Simulation summary

compound; space group; system; functional; remark; result
CaSc2S4; Pnma; interstitial S; r²SCAN with HSE06 band edges; further charges may be stable; "zero phonon line (hole capture at charge -2) 1.71 eV; relaxation energy (hole capture at charge -2) 1.07 eV; mean phonon energy (hole capture at charge -2) 23 meV; lower bound on the Huang Rhys factor (hole capture at charge -2) 46.4; classical barrier to nonradiative capture (hole capture at charge -2) 0.10 eV; emission peak if radiative (hole capture at charge -2) 0.64 eV"
monoclinic NaZnPO4 (sodium zinc orthophosphate); P2_1/c, no. 14; Mn at the Zn position; r²SCAN with HSE06 band edges; -; "zero phonon line (electron capture at charge +1) 4.18 eV; relaxation energy (electron capture at charge +1) 1.54 eV; mean phonon energy (electron capture at charge +1) 84 meV; classical barrier to nonradiative capture (electron capture at charge +1) 1.13 eV; emission peak if radiative (electron capture at charge +1) 2.64 eV; emission width at 300 K (electron capture at charge +1) 0.88 eV"
monoclinic SiSe2 (silicon(IV) selenide); P2_1/c, no. 14; Se self-interstitial; r²SCAN+rVV10 with HSE06 band edges; further charges may be stable; "zero phonon line (electron capture at charge +1) 2.74 eV; relaxation energy (electron capture at charge +1) 0.20 eV; mean phonon energy (electron capture at charge +1) 38 meV; lower bound on the Huang Rhys factor (electron capture at charge +1) 5.2; classical barrier to nonradiative capture (electron capture at charge +1) 8.06 eV; emission peak if radiative (electron capture at charge +1) 2.54 eV"
M'-lutetium orthotantalate; -; Ta vacancy; r²SCAN with HSE06 band edges; further charges may be stable; "zero phonon line (hole capture at charge -2) 2.90 eV; relaxation energy (hole capture at charge -2) 1.67 eV; mean phonon energy (hole capture at charge -2) 27 meV; lower bound on the Huang Rhys factor (hole capture at charge -2) 61.4; classical barrier to nonradiative capture (hole capture at charge -2) 0.23 eV; emission peak if radiative (hole capture at charge -2) 1.23 eV"
V2O3(SeO3)2; P21/c; F on O's site, site 4e at 0.06 0.54 0.84; r²SCAN+rVV10 with HSE06 band edges; further charges may be stable; "zero phonon line (hole capture at charge 0) 2.60 eV; relaxation energy (hole capture at charge 0) 0.70 eV; mean phonon energy (hole capture at charge 0) 77 meV; lower bound on the Huang Rhys factor (hole capture at charge 0) 9.1; classical barrier to nonradiative capture (hole capture at charge 0) 1.29 eV; emission peak if radiative (hole capture at charge 0) 1.90 eV"
MgAl2O4; Cmcm; Mg on Al's site; r²SCAN with HSE06 band edges; further charges may be stable; "zero phonon line (electron capture at charge 0) 5.65 eV; relaxation energy (electron capture at charge 0) 1.44 eV; mean phonon energy (electron capture at charge 0) 72 meV; lower bound on the Huang Rhys factor (electron capture at charge 0) 19.9; classical barrier to nonradiative capture (electron capture at charge 0) 3.07 eV; emission peak if radiative (electron capture at charge 0) 4.21 eV"
monoclinic ordered In0.75Al0.25N; Cm, no. 8; N-on-Al antisite defect; r²SCAN with HSE06 band edges; -; "zero phonon line (hole capture at charge +1) 1.10 eV; relaxation energy (hole capture at charge +1) 0.51 eV; mean phonon energy (hole capture at charge +1) 66 meV; classical barrier to nonradiative capture (hole capture at charge +1) 0.17 eV; emission peak if radiative (hole capture at charge +1) 0.59 eV; emission width at 300 K (hole capture at charge +1) 0.47 eV"
monoclinic hafnium(IV) oxide; -; Mg at an interstitial site; r²SCAN with HSE06 band edges; further charges may be stable; "zero phonon line (hole capture at charge +1) 4.82 eV; relaxation energy (hole capture at charge +1) 0.89 eV; mean phonon energy (hole capture at charge +1) 67 meV; lower bound on the Huang Rhys factor (hole capture at charge +1) 13.3; classical barrier to nonradiative capture (hole capture at charge +1) 4.33 eV; emission peak if radiative (hole capture at charge +1) 3.93 eV"
hexagonal HfS2 (hafnium(IV) sulfide); P6_3/mmc, no. 194; Al at the Hf position; r²SCAN+rVV10 with HSE06 band edges; -; "zero phonon line (electron capture at charge 0) 1.47 eV; relaxation energy (electron capture at charge 0) 0.74 eV; mean phonon energy (electron capture at charge 0) 28 meV; lower bound on the Huang Rhys factor (electron capture at charge 0) 26.5; classical barrier to nonradiative capture (electron capture at charge 0) 0.18 eV; emission peak if radiative (electron capture at charge 0) 0.74 eV"
orthorhombic ordered Ga0.25Al0.75N; Pmn2_1, no. 31; N self-interstitial; r²SCAN with HSE06 band edges; further charges may be stable; "zero phonon line (hole capture at charge -1) 2.58 eV; relaxation energy (hole capture at charge -1) 1.06 eV; emission peak if radiative (hole capture at charge -1) 1.52 eV; emission width at 300 K (hole capture at charge -1) 0.70 eV"
HfTi3O8; P-1; Al on Hf's site; r²SCAN with HSE06 band edges; -; "zero phonon line (electron capture at charge 0) 3.09 eV; relaxation energy (electron capture at charge 0) 0.82 eV; mean phonon energy (electron capture at charge 0) 66 meV; lower bound on the Huang Rhys factor (electron capture at charge 0) 12.4; classical barrier to nonradiative capture (electron capture at charge 0) 1.59 eV; emission peak if radiative (electron capture at charge 0) 2.28 eV"
Mg2Ti3O8; P63mc; Mg on Ti's site; r²SCAN with HSE06 band edges; further charges may be stable; "zero phonon line (electron capture at charge -1) 2.72 eV; relaxation energy (electron capture at charge -1) 1.37 eV; mean phonon energy (electron capture at charge -1) 57 meV; lower bound on the Huang Rhys factor (electron capture at charge -1) 24.2; classical barrier to nonradiative capture (electron capture at charge -1) 0.33 eV; emission peak if radiative (electron capture at charge -1) 1.35 eV"